At the r²SCAN level, InGaVO4 (space group No. 160) shows a unit cell volume (hexagonal axes) of 251.6 Å³, a number of atoms in the cell of 21 and a volume per atom of 11.98 Å³.
At the LAK level, AuTe2I (space group Pmma) shows a unit cell volume of 275.5 Å³, a number of formula units Z of 2 and a volume per atom of 34.44 Å³.
According to r²SCAN, GeSi2O6 (space group No. 96) has a unit cell volume (Z = 4) of 515.5 Å³ and a volume per atom of 14.32 Å³.
According to r²SCAN+rVV10, Hf3Pd2NiGaAl2 (space group Amm2) has a unit cell volume of 296.2 Å³ and a number of formula units Z of 2.